DFT results

At the DFT (r2SCAN) level, a random alloy of Sr1.9Ba1.1V2O8 in R-3m (remark: The cell didn't keep the structure that is given, since the atoms of one kind of site moved 0.17 Å together, so its values are those of a distorted form) shows a mixing energy of 8.0 meV/atom, an interaction parameter of 0.149 eV per shared site, a density of 4.74 g/cm³ and a volume above Vegard's law of 0.3 %.
According to DFT (r2SCAN), a random solid solution of (Y0.625Lu0.375)2O3 in Ia-3 has a mixing energy of 2.7 meV/atom, an interaction parameter of 0.029 eV per shared site, a density of 6.63 g/cm³ and a volume above Vegard's law of 0.0 %.